Calculated properties

r2SCAN meta-GGA gives CuSbSe (space group Pnma) a cell volume V of 297.6 Å³ and a number of atoms in the cell of 12. r2SCAN meta-GGA gives Eu2AlSiO6 (space group P4/mmm) a cell volume V (Z = 1) of 101.2 Å³. BLYP predicts that Ni2AuBi (space group Fm-3m) has a cell volume V (16 atoms) of 280.8 Å³. r2SCAN meta-GGA gives Mg3Rh4Pb (space group R-3m) a cell volume V (hexagonal axes) of 373.9 Å³ and a number of atoms in the cell of 24. PET-OMat-S (machine-learned potential) gives Li3BN2 (lithium boron nitride) (space group P42/mnm) a cell volume V (12 atoms) of 113.2 Å³. OFR2 gives YCoFeGe2 (space group I-4m2) a cell volume V of 154.2 Å³ and a number of atoms in the cell of 10. HSE12 predicts that In2O2Te (space group I4/mmm) has a cell volume V of 173.7 Å³ and a number of formula units Z of 2. r2SCAN meta-GGA gives Sc6Hf2Zr (space group P-6m2) a cell volume V of 217.6 Å³, a number of atoms in the cell of 9 and a volume per atom of 24.18 Å³. SevenNet-l3i5 (machine-learned potential) gives NiAs (nickel arsenide) (space group Cmc21) (remark: doubtful) a cell volume V (24 atoms) of 346.9 Å³. HSE06 hybrid DFT predicts that LaAgZnGa2 (space group F222) has a cell volume V of 412.5 Å³ and a number of atoms in the cell of 20. DFT (PBEsol) gives SnSb2O6 (space group R3) a cell volume V (hexagonal axes) of 406.0 Å³, a number of atoms in the cell of 27 and a volume per atom of 15.04 Å³. r2SCAN meta-GGA predicts that Al2SSe2 (space group Cm) has a cell volume V of 243.2 Å³ and a number of atoms in the cell of 10. r2SCAN meta-GGA gives Ta2MoN3 (space group R32) a cell volume V (hexagonal axes, 18 atoms) of 190.7 Å³. rev-vdW-DF2 predicts that TaOI2 (space group C2/m) has a cell volume V (Z = 4) of 431.8 Å³. SevenNet-l3i5 (machine-learned potential) predicts that B2 cesium chloride has a cell volume V of 75.01 Å³ and a number of atoms in the cell of 2. r2SCAN meta-GGA predicts that MgZrPd2 (space group Fm-3m) has a cell volume V of 277.0 Å³, a number of atoms in the cell of 16 and a volume per atom of 17.31 Å³. r2SCAN meta-GGA gives Tl2FeF5 (space group P4/mmm) a cell volume V of 150.2 Å³ and a number of atoms in the cell of 8. PET-OMat-S+D3(BJ) (machine-learned potential) predicts that rock-salt KBr (space group Fm-3m) has a cell volume V (8 atoms) of 283.5 Å³. r2SCAN meta-GGA predicts that Y3BiSe2 (space group P-3m1) has a cell volume V (6 atoms) of 157.7 Å³. PET-OMAD-S (machine-learned potential) predicts that Sn3CGe2 (space group F222) has a cell volume V (24 atoms) of 570.2 Å³. r2SCAN meta-GGA predicts that BaAu5In (space group I-4m2) has a cell volume V (Z = 2) of 302.7 Å³ and a volume per atom of 21.62 Å³. DFT (PBE) gives ZrTa5C6 (space group P-3m1) a cell volume V (12 atoms) of 137.7 Å³. PET-OMat-S (machine-learned potential) gives Zr4GeSi7 (space group C2) a cell volume V of 406.9 Å³, a number of formula units Z of 2 and a volume per atom of 16.95 Å³. DFT (PBEsol) predicts that Rb2Li2SiO4 (space group P-1) has a cell volume V of 254.4 Å³ and a number of formula units Z of 2. r²SCAN+rVV10 predicts that Li3GdI2Br4 (space group C2) has a cell volume V (20 atoms) of 565.2 Å³. vdW-DF predicts that SrLaCo (space group Cmcm) has a cell volume V (Z = 4) of 388.6 Å³. TM predicts that Ti4CrWGa4 (space group P4/m) has a cell volume V (10 atoms) of 154.9 Å³ and a volume per atom of 15.49 Å³. rVV10 gives GaS (gallium(II) sulfide) (space group Fmm2) a cell volume V of 361.6 Å³ and a number of atoms in the cell of 16. DFT (PBEsol) gives orthorhombic ditungsten carbide a cell volume V (12 atoms) of 148.0 Å³. r²SCAN+rVV10 gives beta-lithium orthotantalate a cell volume V (Z = 8) of 588.2 Å³. r2SCAN meta-GGA predicts that Pt6Si (space group P4/mmm) has a cell volume V (Z = 1) of 107.9 Å³. r2SCAN meta-GGA gives TaPd3 (space group Pmmn) a cell volume V (8 atoms) of 121.7 Å³.